Computed values

Calculations on rhombohedral LaSc2MgPd4 in R-3m with DFT-r2SCAN yield an Im ε_inter at ħω = 3 eV of 8.5 and an Im ε_inter at ħω = 5 eV of 8.3.
With DFT-HSE06, we obtain for Sn3GeSi10 in R3m a computed electronic band gap of 0.63 eV.
With r2SCAN+D3(BJ), we obtain for rhombohedral KHI2 in R-3m a mean atomic volume of 44.3 Å^3/atom.
With DFT-r2SCAN, we obtain for IrGa4Al in I4/mcm a computed electronic band gap of 0.00 eV.